{"compound": "HfCrRuAl", "space_group": "F4̄3m, no. 216", "method": "r²SCAN", "net magnetization [μB per atom]": 0.8}
{"compound": "Sr₄Co₃RuO₁₂", "space_group": "Pnnm, no. 58", "method": "r2SCAN+U", "remark": "the magnetic order is undecided", "net magnetization [μB per atom]": 0.7}
{"compound": "CsKVF₂Br₄", "space_group": "I4̄m2, no. 119", "method": "PBEsol", "net magnetization [μB per atom]": 0.1}
{"compound": "LiGaI₃", "space_group": "P2₁/m, no. 11", "method": "r2SCAN+rVV10", "net magnetization [μB per atom]": 0.0}
{"compound": "CaLaN", "space_group": "F4̄3m, no. 216", "method": "r2SCAN+rVV10", "net magnetization [μB per atom]": 0.4}
{"compound": "Ba3NiTa2O9", "space_group": "P-3m1", "method": "r2SCAN+U", "net magnetization [μB per atom]": 0.0}
{"compound": "Mg₂Ni₉O₁₃", "space_group": "C2/m, no. 12", "method": "r2SCAN+U", "net magnetization [μB per atom]": 0.4}
{"compound": "PbGd₂F₈", "space_group": "C2/m, no. 12", "method": "r²SCAN", "net magnetization [μB per atom]": 0.0}